Simulation summary

1. Al3BP4 in Amm2, orthorhombic: PBEsol formation energy -0.35 eV/atom
2. breathing pyrochlore CuInCr4Se8: r²SCAN formation energy -0.79 eV/atom
3. Pb4V2O4(Se2O5)(SeO3)4 in Fdd2, orthorhombic: HSEsol formation energy -1.29 eV/atom
4. Cs2UBr5Cl in I4mm, tetragonal: r2SCAN+U formation energy -1.97 eV/atom
5. MoNi2 in P6/mmm, hexagonal: HSE06 (remark: doubtful: it includes the strain energy of another functional's geometry) formation energy 0.12 eV/atom
6. Ba8SrAg2 in C2/m, monoclinic: r²SCAN formation energy -0.04 eV/atom
7. Ti6MoAl5 in Cmmm: r2SCAN+rVV10+SOC formation energy -0.37 eV/atom
8. Ni3RhS6 in R3, rhombohedral: r²SCAN formation energy -0.43 eV/atom
9. BeHgCdTe3 in Imm2, orthorhombic: SevenNet-0 (machine-learned potential) formation energy -0.31 eV/atom
10. Cd2Zn4S2Te3Se in C2, monoclinic: LDA (remark: doubtful: it includes the strain energy of another functional's geometry) formation energy -0.39 eV/atom
11. Fe3PtNi2 in Cmmm: PBEsol formation energy -0.11 eV/atom
12. SrRhGa2 in Cmcm, orthorhombic: r²SCAN formation energy -0.65 eV/atom